We ran r²SCAN on rhombohedral Mg<sub>2</sub>Al<sub>3</sub>CrS<sub>8</sub> (magnesium aluminum chromium sulfide) (#166) and found that its ⟨V<sub>Bader</sub>⟩(Mg) is 6.3 Å3, its ⟨V<sub>Bader</sub>⟩(Al) is 4.7 Å3, its ⟨V<sub>Bader</sub>⟩(Cr) is 9.9 Å3 and its ⟨V<sub>Bader</sub>⟩(S) is 28.4 Å3.
We ran r²SCAN on hexagonal Y<sub>3</sub>PtGa<sub>3</sub>Sn<sub>2</sub> intermetallic (#189) and found that its ⟨V<sub>Bader</sub>⟩(Y) is 16.7 Å3, its ⟨V<sub>Bader</sub>⟩(Pt) is 25.7 Å3, its ⟨V<sub>Bader</sub>⟩(Ga) is 19.4 Å3 and its ⟨V<sub>Bader</sub>⟩(Sn) is 32.7 Å3.
We ran r²SCAN on Ca8Ir2Sn (C2) and found that its ⟨V<sub>Bader</sub>⟩(Ca) is 20.8 Å3, its ⟨V<sub>Bader</sub>⟩(Ir) is 58.8 Å3 and its ⟨V<sub>Bader</sub>⟩(Sn) is 62.2 Å3.
We ran r2SCAN+rVV10 on trigonal Ce<sub>2</sub>H<sub>2</sub>BrCl<sub>3</sub> (#156) and found that its ⟨V<sub>Bader</sub>⟩(Ce) is 18.9 Å3, its ⟨V<sub>Bader</sub>⟩(H) is 7.9 Å3, its ⟨V<sub>Bader</sub>⟩(Br) is 34.9 Å3 and its ⟨V<sub>Bader</sub>⟩(Cl) is 30.4 Å3.
We ran r2SCAN+U on rhombohedral K<sub>3</sub>Na<sub>3</sub>PuI<sub>8</sub> (potassium sodium plutonium iodide) (#166) and found that its ⟨V<sub>Bader</sub>⟩(K) is 23.2 Å3, its ⟨V<sub>Bader</sub>⟩(Na) is 10.8 Å3, its ⟨V<sub>Bader</sub>⟩(Pu) is 26.6 Å3 and its ⟨V<sub>Bader</sub>⟩(I) is 59.2 Å3.
We ran r²SCAN on trigonal LaScRuO<sub>6</sub> (lanthanum scandium ruthenium oxide) (#149) and found that its ⟨V<sub>Bader</sub>⟩(La) is 19.3 Å3, its ⟨V<sub>Bader</sub>⟩(Sc) is 8.3 Å3, its ⟨V<sub>Bader</sub>⟩(Ru) is 9.3 Å3 and its ⟨V<sub>Bader</sub>⟩(O) is 14.5 Å3.
When monoclinic Rb<sub>2</sub>Hg<sub>2</sub>TeO<sub>6</sub> (#12) is calculated with r²SCAN, the ⟨V<sub>Bader</sub>⟩(Rb) is 24.5 Å3, the ⟨V<sub>Bader</sub>⟩(Hg) is 19.7 Å3, the ⟨V<sub>Bader</sub>⟩(Te) is 8.9 Å3 and the ⟨V<sub>Bader</sub>⟩(O) is 14.7 Å3.
When cubic Tl<sub>2</sub>Ru<sub>2</sub>O<sub>7</sub> (thallium ruthenium oxide) (#227) is calculated with r²SCAN, the ⟨V<sub>Bader</sub>⟩(Tl) is 16.3 Å3, the ⟨V<sub>Bader</sub>⟩(Ru) is 10.4 Å3 and the ⟨V<sub>Bader</sub>⟩(O) is 11.4 Å3.
We ran r²SCAN on tetragonal ZrPd<sub>15</sub>Bi<sub>4</sub> intermetallic (#123) and found that its ⟨V<sub>Bader</sub>⟩(Zr) is 12.5 Å3, its ⟨V<sub>Bader</sub>⟩(Pd) is 16.8 Å3 and its ⟨V<sub>Bader</sub>⟩(Bi) is 19.0 Å3.
We ran r²SCAN on monoclinic Nb<sub>2</sub>CoIrSn<sub>2</sub> intermetallic (#6) and found that its ⟨V<sub>Bader</sub>⟩(Nb) is 15.4 Å3, its ⟨V<sub>Bader</sub>⟩(Co) is 16.0 Å3, its ⟨V<sub>Bader</sub>⟩(Ir) is 24.0 Å3 and its ⟨V<sub>Bader</sub>⟩(Sn) is 20.7 Å3.
When Sr2Au17 (R-3m) is calculated with r²SCAN, the ⟨V<sub>Bader</sub>⟩(Sr) is 18.5 Å3 and the ⟨V<sub>Bader</sub>⟩(Au) is 20.1 Å3.
When tetragonal Ti<sub>5</sub>NbFe<sub>4</sub> intermetallic (#123) is calculated with r²SCAN, the ⟨V<sub>Bader</sub>⟩(Ti) is 9.9 Å3, the ⟨V<sub>Bader</sub>⟩(Nb) is 21.1 Å3 and the ⟨V<sub>Bader</sub>⟩(Fe) is 16.4 Å3.